crystal & space group & functional & result \\
\hline
silver chromium fluoride (AgCrF$_5$) & C2/c, monoclinic & r2SCAN+U & unit-cell volume 374.1 Å³; number of formula units Z 4; volume per atom 13.36 Å³ \\
sodium gallium germanide (Na$_4$Ga$_3$Ge) & Pmm2, orthorhombic & r2SCAN & unit cell volume 210.7 Å³; number of atoms in the cell 8; volume per atom 26.33 Å³ \\
Sc4ZrRh5 & P4/mmm & MACE-MPA-0 (machine-learned potential) & cell volume (10 atoms) 170.6 Å³ \\
AcCuTeO6 & P312 & r2SCAN & cell volume V (9 atoms) 125.3 Å³ \\
intermetallic MnFe$_5$Co & Cm, monoclinic & SevenNet-l3i5 (machine-learned potential) & cell volume V (Z = 2) 159.4 Å³ \\
zirconium ruthenium silicide (ZrRuSi) & Pnma, orthorhombic & HSE06 & unit cell volume 191.6 Å³; number of formula units Z 4 \\
SrCaNCl & R$\bar{3}$m, rhombohedral & SCAN+rVV10 & unit-cell volume (hexagonal axes) 495.1 Å³; number of formula units Z 6 \\
intermetallic BaSn & Cmcm, orthorhombic & PET-OMat-S (machine-learned potential) & unit-cell volume 326.4 Å³; number of formula units Z 4 \\
Al$_{12}$SbP$_3$As$_8$ & Cm, monoclinic & PBE & unit cell volume 1119 Å³; number of formula units Z 2 \\
double perovskite Ca$_3$TeO$_6$ & - & r2SCAN+rVV10 & unit cell volume (Z = 2) 256.2 Å³ \\
lithium aluminum diselenide & Cmmm & r2SCAN & volume of the conventional unit cell 392.3 Å³; number of atoms in the cell 16 \\
rhombohedral K$_2$Sn$_2$O$_3$ & - & r2SCAN & conventional cell volume (hexagonal axes, 21 atoms) 446.7 Å³ \\
CrIr & Pmma & PBEsol & cell volume (Z = 2) 50.64 Å³ \\
EuGeN$_2$ & Cmce, orthorhombic & PBE+U & cell volume 493.8 Å³; number of formula units Z 8 \\
intermetallic Sr$_2$Ca$_6$Ir & Fm$\bar{3}$m, cubic & r2SCAN & conventional cell volume (Z = 4) 1496 Å³ \\
potassium palladium oxide (K$_2$PdO$_2$) & Immm, orthorhombic & r2SCAN & unit cell volume (Z = 2) 161.6 Å³ \\
MgBe$_3$Po$_4$ & P$\bar{4}$3m, cubic & PBEsol & conventional cell volume (8 atoms) 219.7 Å³ \\
Li$_2$W$_4$O$_8$I$_3$Br$_7$ & P$\bar{1}$, triclinic & r2SCAN+rVV10 & unit-cell volume 1107 Å³; number of atoms in the cell 48 \\
L12 Pt$_3$Zn & Pm$\bar{3}$m, cubic & PBE & volume of the conventional unit cell 60.79 Å³; number of formula units Z 1 \\
Ce2NSBr2 & Pmc21, #26 & r2SCAN+rVV10 & cell volume V (Z = 2) 304.8 Å³ \\
Ag4Au2In3Ga3O12 & C2/m & HSE06 & unit cell volume 642.7 Å³; number of atoms in the cell 48 \\
sodium lanthanum iron phosphide (NaLaFe$_4$P$_4$) & P4/mmm, tetragonal & r2SCAN+rVV10 & unit cell volume 163.4 Å³; number of atoms in the cell 10 \\
hafnium zirconium silicide (HfZrSi$_4$) & F222, orthorhombic & SevenNet-l3i5 (machine-learned potential) & cell volume 393.4 Å³; number of atoms in the cell 24 \\
magnesium selenide (MgSe$_2$) & Pnnm, orthorhombic & r2SCAN & unit cell volume 138.8 Å³; number of formula units Z 2 \\
BaTiNb$_2$Ge$_2$Sb$_2$ & Fmmm, orthorhombic & r2SCAN+rVV10 & unit-cell volume (Z = 8) 1492 Å³ \\
intermetallic Ti$_2$Ni$_3$ & C2/m, monoclinic & MACE-MPA-0 (machine-learned potential) & unit cell volume (10 atoms) 128.5 Å³ \\
CsCdSbCl$_6$ & P312, trigonal & PBEsol & unit cell volume 311.8 Å³; number of formula units Z 1; volume per atom 34.64 Å³ \\
Cs$_2$AgPbBr$_5$Cl & I4mm, tetragonal & PBEsol & unit cell volume (Z = 2) 672.2 Å³ \\
potassium europium oxide (KEuO$_2$) & R$\bar{3}$m, rhombohedral & r2SCAN & volume of the conventional unit cell (hexagonal axes) 202.3 Å³; number of atoms in the cell 12; volume per atom 16.86 Å³ \\
BaSrH$_3$Cl & C2/m, monoclinic & r2SCAN & unit cell volume 450.0 Å³; number of atoms in the cell 24 \\
intermetallic MoAg & P4/mmm, tetragonal & PET-OMat-S (machine-learned potential) & unit cell volume 32.71 Å³; number of atoms in the cell 2; volume per atom 16.35 Å³ \\
In2Al2As3Sb & R3m & PET-OMat-S (machine-learned potential) & unit cell volume (hexagonal axes) 671.1 Å³; number of formula units Z 3 \\